Computed values

crystal, space group, case, method, remark, result
Y6GaS5, C2/m, -, r2SCAN meta-GGA, -, Y 4d orbital occupancy per atom 2.1; Ga 4s orbital occupancy per atom 1.2; occupied Ga 4s band centre relative to EF -6.36 eV; Ga 4p orbital occupancy per atom 2.5; occupied Ga 4p band centre relative to EF -1.41 eV; S 3p orbital occupancy per atom 4.7
Cu₂Ga₂S₃Te, C2, "S antisite on the Te site, in the growth that favours it most", r²SCAN with HSE06 band edges, "Its formation energy is below zero at every Fermi level, so either the crystal takes up this defect in bulk, or a competing phase that would limit it isn't listed", "E_f(q = 0, EF = E_VBM) -0.14 eV; E_f(q = -1, EF = E_VBM) 2.16 eV; E_f(q = -2, EF = E_VBM) 4.17 eV"
ScNiAuZn, F-43m, -, r2SCAN meta-GGA, -, small-sphere absorption in water over the 400–700 nm range 26 μm²/μm³; small-sphere absorption in water over the 700–1350 nm range 4.9 μm²/μm³
IrNiO₆Pt, P-31c, at 300 K, r²SCAN+U, -, median mean free path (MFP) of heat-conducting phonons 46 nm; median group velocity of heat-carrying phonons 2.5 km/s; median relaxation time of heat-carrying phonons 17 ps
CaPaS₆Sc₂, R3, -, r2SCAN meta-GGA, -, "calculated smallest direct band-gap energy Eg,dir 0.59 eV; calculated band gap with SOC 0.45 eV"
C₁₄H₁₂N₂O, P-1, -, r²SCAN+rVV10 shifted to the HSE06 gap, -, index of refraction at 589 nm for light polarized 43° from the c-axis 1.61; refractive index n at 45° from [100] (λ = 589 nm) 1.95; refractive index at 589 nm for light polarized at 41° to b 2.06
vertical MoO₃/Cu₂WS₄ heterostructure of monolayers, -, -, r²SCAN+rVV10, "unreliable, as it has next to no gap", interfacial binding energy (Eb) 9.79 meV/Å^2; d_int 2.99 Å; interfacial dipole step ΔV 1.22 eV
In₂Sn, Fm-3m, -, PET-OMat-S (machine-learned potential), without LO-TO splitting, highest optical phonon frequency at Γ 111 cm-1
PSSc, P4/nmm, -, r2SCAN meta-GGA, -, nearest-neighbour P–P distance 2.49 Å; Sc–S nearest-neighbor distance 2.61 Å
CuO₁₀Te₂V₂, P-1, -, r2SCAN meta-GGA, -, "pressure derivative of the band gap -29.2 meV/GPa; calculated band gap volume deformation potential 1.71 eV; calculated direct band gap deformation potential ∂Eg,dir/∂ln V 1.62 eV; d ln M/d ln V 0.20; K 58.4 GPa"
F₆Ra₂Sr, Immm, -, r2SCAN meta-GGA, -, F 2p orbital occupancy per atom 5.8; DOS-weighted average of E − E_VBM over occupied F 2p states -0.80 eV
AuRhSb₂Ta₁₂, Pmm2, -, DFT (PBEsol), -, average volume per atom 17.5 Å³ per atom
Fe₄RuTa, F-43m, -, r2SCAN meta-GGA, -, L* value 82; CIELAB a* -2; CIE b* 1; C* (CIELAB color) 2
amorphous Ge61Al33Ti6 oxide, -, -, r²SCAN with HSE06's shift, a learned potential made the glass, calculated Eg (Tauc) 4.567 eV; optical constant n at 633 nm 1.724
BaCa, P4/nmm, -, r2SCAN meta-GGA, -, single-crystal elastic constant C11 17.6 GPa; single-crystal elastic constant C12 6.2 GPa; single-crystal elastic constant C13 9.8 GPa; single-crystal elastic constant C33 12.3 GPa; single-crystal elastic constant C44 10.7 GPa; single-crystal elastic constant C66 10.4 GPa
Mo0.25W0.75Se2 on Bi2Se3, -, -, r²SCAN+rVV10, "unreliable, as it has next to no gap", interfacial binding energy (Eb) 15.3 meV/Å^2; d_int 3.49 Å